hexagonal RbSr(CO3)F (space group #187) | r²SCAN | hull distance 0.0 meV/atom | energy of cohesion 5.40 eV atom⁻¹ | ρ_calc 3.60 g cm⁻³
Rb4H4Te2O10·10H2O (space group P-1) | r²SCAN | hull distance 0.0 meV/atom | energy of cohesion 3.62 eV atom⁻¹ | ρ_calc 2.96 g cm⁻³ | formation energy with SOC -1.205 eV atom⁻¹
trigonal NiS2O6F2 (space group #147) | r²SCAN+U+rVV10 | hull distance 0.0 meV/atom | ρ_calc 3.08 g cm⁻³
triclinic C10H8I3InO2 (space group #2) | r²SCAN+rVV10 | hull distance 225 meV/atom | energy of cohesion 4.72 eV atom⁻¹ | ρ_calc 2.90 g cm⁻³ | formation energy with SOC -0.195 eV atom⁻¹
monoclinic LiNiPaS3 (space group #11) | r²SCAN | hull distance 35 meV/atom | energy of cohesion 5.01 eV atom⁻¹ | ρ_calc 5.99 g cm⁻³ | formation energy with SOC -1.439 eV atom⁻¹
Rb2AgSrI5 (space group Cmc21) | r²SCAN+rVV10 | hull distance 0.0 meV/atom | energy of cohesion 3.05 eV atom⁻¹ | ρ_calc 4.50 g cm⁻³ | formation energy with SOC -1.475 eV atom⁻¹
monoclinic Rb3DyY2Se6 (space group #12) | r²SCAN+rVV10 (remark: 4f levels left out) | hull distance 0.0 meV/atom | ρ_calc 4.92 g cm⁻³
tetragonal La4CmN5 (space group #79) | r²SCAN | hull distance 10 meV/atom | energy of cohesion 5.87 eV atom⁻¹ | ρ_calc 7.94 g cm⁻³ | M_tot 0.00 μB per formula unit | formation energy with SOC -1.531 eV atom⁻¹
orthorhombic KPSeS2 (space group #71) | r²SCAN+rVV10 | hull distance 12 meV/atom | energy of cohesion 3.39 eV atom⁻¹ | ρ_calc 2.69 g cm⁻³
tetragonal Na2BaNpF8 (space group #119) | r²SCAN | hull distance 25 meV/atom | energy of cohesion 5.02 eV atom⁻¹ | ρ_calc 5.12 g cm⁻³ | formation energy with SOC -3.723 eV atom⁻¹
triclinic AuAsSe4 (space group #2) | r²SCAN+rVV10 | hull distance 112 meV/atom | energy of cohesion 2.92 eV atom⁻¹ | ρ_calc 5.60 g cm⁻³ | formation energy with SOC 0.021 eV atom⁻¹
orthorhombic CaFe2O4 (calcium ferrite) (space group #59) | r²SCAN+U | hull distance 46 meV/atom | ρ_calc 4.19 g cm⁻³ [measured: CaFe2O4 (Pnma): density 4.68 g/cm³]
triclinic C26H32B2N2P2 (space group #2) | r²SCAN+rVV10 | hull distance 213 meV/atom | energy of cohesion 4.79 eV atom⁻¹ | ρ_calc 1.23 g cm⁻³
RhPTe (space group Pbca) | r²SCAN | hull distance 0.0 meV/atom | energy of cohesion 4.31 eV atom⁻¹ | ρ_calc 7.61 g cm⁻³ | formation energy with SOC -0.603 eV atom⁻¹
monoclinic Pb3Zr2TiO9 (space group #8) | r²SCAN | hull distance 32 meV/atom | energy of cohesion 5.98 eV atom⁻¹ | ρ_calc 7.80 g cm⁻³ | formation energy with SOC -2.583 eV atom⁻¹
monoclinic Rb2Na2ThTe4 (space group #12) | r²SCAN+rVV10 | hull distance 38 meV/atom | energy of cohesion 3.56 eV atom⁻¹ | ρ_calc 4.77 g cm⁻³ | formation energy with SOC -1.300 eV atom⁻¹
C17H14ClCuN5O2 (space group P-1) | r²SCAN+rVV10 | hull distance 237 meV/atom | energy of cohesion 5.09 eV atom⁻¹ | ρ_calc 1.74 g cm⁻³
pyrochlore Nd2Tc2O7 | r²SCAN (remark: 4f levels left out) | hull distance 0.0 meV/atom | ρ_calc 6.94 g cm⁻³ | non-4f contribution to the total magnetic moment 0.00 μB per formula unit
tetragonal Sr2Pb2SmCu3O8 (space group #123) | r²SCAN+U (remark: 4f levels left out) | hull distance 10 meV/atom | ρ_calc 7.56 g cm⁻³ | non-4f contribution to the total magnetic moment 0.00 μB per formula unit | formation energy with SOC -1.948 eV atom⁻¹
Cu3ZnMn4O12 (space group Im-3) | r²SCAN+U | hull distance 83 meV/atom | ρ_calc 6.03 g cm⁻³
monoclinic Fe2(SeO4)3 (iron(III) selenate) (space group #14) | r²SCAN+U | hull distance 0.0 meV/atom | ρ_calc 3.90 g cm⁻³
C16H12ClNOS (space group P-1) | r²SCAN+rVV10 | hull distance 241 meV/atom | energy of cohesion 5.16 eV atom⁻¹ | ρ_calc 1.48 g cm⁻³
monoclinic K3Sr2PaS6 (space group #12) | r²SCAN+rVV10 | hull distance 0.0 meV/atom | energy of cohesion 4.69 eV atom⁻¹ | ρ_calc 3.55 g cm⁻³ | formation energy with SOC -2.029 eV atom⁻¹
rhombohedral MnPS3 (manganese phosphorus trisulfide) (space group #148) | r²SCAN+rVV10 | hull distance 0.0 meV/atom | energy of cohesion 3.92 eV atom⁻¹ | ρ_calc 2.98 g cm⁻³
trigonal BaSb2O6 (barium antimonate) (space group #162) | r²SCAN | hull distance 0.0 meV/atom | energy of cohesion 4.76 eV atom⁻¹ | ρ_calc 5.56 g cm⁻³ | formation energy with SOC -2.067 eV atom⁻¹
triclinic C28H34N4O4 (space group #2) | r²SCAN+rVV10 | hull distance 190 meV/atom | energy of cohesion 4.80 eV atom⁻¹ | ρ_calc 1.35 g cm⁻³
rhombohedral Sn2TeAt2 (space group #166) | r²SCAN+rVV10 | hull distance 8 meV/atom | ρ_calc 6.82 g cm⁻³ | formation energy with SOC -0.274 eV atom⁻¹
monoclinic MnAl2Sb2(PO4)6 (space group #14) | r²SCAN+U | hull distance 5 meV/atom | ρ_calc 3.55 g cm⁻³ | formation energy with SOC -2.461 eV atom⁻¹
triclinic Li3NiAl2O6 (space group #2) | r²SCAN+U | hull distance 2 meV/atom | ρ_calc 3.91 g cm⁻³
triclinic RbBr6Cl (space group #1) | r²SCAN+rVV10 | hull distance 59 meV/atom | energy of cohesion 1.91 eV atom⁻¹ | ρ_calc 3.47 g cm⁻³
tetragonal NpTa4O12 (space group #139) | r²SCAN | hull distance 52 meV/atom | energy of cohesion 7.28 eV atom⁻¹ | ρ_calc 8.23 g cm⁻³ | formation energy with SOC -3.140 eV atom⁻¹
tetragonal CaMg30CoO32 (space group #123) | r²SCAN+U | hull distance 17 meV/atom | ρ_calc 3.67 g cm⁻³